DFT results

HSE06 hybrid DFT predicts that DyTiO$_3$Cl (space group C2/m) (remark: 4f levels left out) has a calculated band gap of 4.92 eV.

HSE06 hybrid DFT predicts that the yttrium platinum oxide YPt$_2$O$_4$ (space group I4$_1$/a) has a calculated energy gap including spin-orbit interaction of 0.00 eV.

SCAN gives Ti$_2$Pt$_2$GeSi (space group R3m) (-3% biaxial (0001) strain at constant perpendicular cell length) a calculated band gap of 1.10 eV.

r2SCAN+rVV10 predicts that ZnSe(110) [F$\bar{4}$3m] on top of Li$_2$S(110) [Fm$\bar{3}$m], fit 2 has an interface separation energy of 0.372 J/m^2, a shortest distance across the interface of 2.38 Å and an interfacial dipole of 0.963 eV.

r2SCAN+rVV10 with HSE06 band edges predicts that R-3m NaErS2(0001) on Pmn21 Ag3PSe4(010) (remark: 4f levels left out) has a valence band offset E$_v$(NaErS$_2$) − E$_v$(Ag$_3$PSe$_4$) of 0.913 eV and a conduction band offset E$_c$(NaErS$_2$) − E$_c$(Ag$_3$PSe$_4$) of 2.72 eV.

HSE06 with spin-orbit coupling gives SnC$_2$NH$_8$I$_3$ (space group Pm) an energy gap E$_g$ from the HSE06 hybrid functional with spin–orbit interaction of 1.07 eV, a HSE06 spin splitting at the valence band maximum of 13 meV, a linear spin-splitting coefficient at the valence band maximum (HSE06) of 0.65 eV Å, a Rashba character of the spin texture around the valence band maximum in HSE06 of 72 %, a fraction of the valence-band-edge spin texture along a single axis (HSE06) of 91 % and an overall uniaxial spin fraction at the valence band maximum in HSE06 of 91 %.

r2SCAN+rVV10 predicts that the (001) surface of Sc4Te5Se (space group C2/m) (ending in half a plane of Te over Te and Sc) has a surface formation energy of 0.45 J/m^2.

r2SCAN meta-GGA gives YNi$_2$RhGa$_4$ intermetallic (space group R$\bar{3}$m) a formation energy of -0.56 eV atom⁻¹.

r2SCAN meta-GGA gives HoNiSn (space group Pnma) (remark: metallic, and in good metals electrons carry most of the heat) a K/G of 2.13, a longitudinal sound velocity of 4.13 km/s, a transverse sound velocity of 2.22 km/s, a Debye-averaged speed of sound of 2.48 km/s, a Debye temperature of 273 K and a minimum phonon thermal conductivity of 0.65 W/(m K).

r2SCAN+rVV10 gives C$_{10}$H$_8$Br$_2$CuI$_2$N$_2$ (space group C2/c) a mean Bader basin volume V$_{Bader}$ of N of 11.7 Å3, a mean Bader basin volume V$_{Bader}$ of H of 6.5 Å3, a mean Bader basin volume V$_{Bader}$ of Cu of 12.6 Å3, a mean Bader basin volume V$_{Bader}$ of C of 10.8 Å3, a mean Bader basin volume V$_{Bader}$ of I of 46.2 Å3 and a mean Bader basin volume V$_{Bader}$ of Br of 36.9 Å3.

TM predicts that CrS2 (space group Pa-3) has an electronic DOS in a window of about ±0.4 eV centered on the Fermi energy of 0.223 states/eV per atom, an electron spin polarization in an energy window around E$_F$ of -41.06 % and a max. atomic spin moment m$_s$ of 2.506 μB.

DFT (PBEsol) gives TaRh$_2$ intermetallic (space group Cmmm) (-1.6% biaxial strain parallel to (001)) a lowest optical phonon frequency at Γ (imaginary shown as negative) of 92.72 cm^-1.

HSE06 hybrid DFT gives Tl2CaCdCl6 (space group P4mm) a calculated band gap of 5.27 eV.

r2SCAN meta-GGA gives CoNi2Pt8 (space group C2/m) a principal EFG component V$_{zz}$ at the Co site of -2.53 ×10²¹ V/m², a η$_Q$(Co) of 0.57, a size of the Co NMR quadrupolar coupling C$_Q$ of 25.7 MHz, a max. NQR freq. (Co) of 5.31 MHz and a principal EFG component V$_{zz}$ at the Ni site of 4.56 ×10²¹ V/m².

Ziman's formula (on r2SCAN's electron-phonon coupling, with PBEsol's spin-orbit correction) gives the scandium bismuth selenide Sc$_2$BiSe (space group R$\bar{3}$m) a relative increase in electron-phonon resistivity with temperature at 300 K in r²SCAN (spin-orbit correction included, if any) of 0.359 % per K.

r2SCAN meta-GGA gives xenotime HoPO$_4$ (at T = 300 K) a lattice contribution to the thermal conductivity parallel to a of 14 W/(m K), a κ$_L$ along b of 14 W/(m K) and a c-axis lattice thermal conductivity of 19 W/(m K).